crystal & space group & method & result \\
\hline
NpSeI & #59 & r2SCAN+rVV10 & unit-cell volume 226.1 Å³; number of formula units Z 2 \\
TiVGe$_{2}$Si$_{2}$ & #5 & PBEsol & unit-cell volume 167.5 Å³; number of atoms in the cell 12 \\
InSbO$_{4}$ & #65 & r2SCAN+rVV10 & unit-cell volume 146.5 Å³; number of atoms in the cell 12 \\
CsClO$_{4}$ & #62 & r²SCAN & unit-cell volume (Z = 4) 464.9 Å³ \\
MgCuAs & #129 & r²SCAN & unit-cell volume (Z = 2) 98.28 Å³; volume per atom 16.38 Å³ \\
Ga$_{4}$AlN$_{2}$AsP$_{2}$ & #6 & PBEsol & unit-cell volume (20 atoms) 338.0 Å³; volume per atom 16.90 Å³ \\
Y$_{3}$TlZn$_{2}$ & #164 & PET-OMAD-S (machine-learned potential) & unit-cell volume (Z = 1) 140.1 Å³ \\
Y$_{8}$IrIn$_{3}$ & #186 & r²SCAN & unit-cell volume (24 atoms) 669.8 Å³ \\